Simulation summary

La2BeGeO6 in R-3 by r2SCAN → net magnetic moment 0.00 μB/formula unit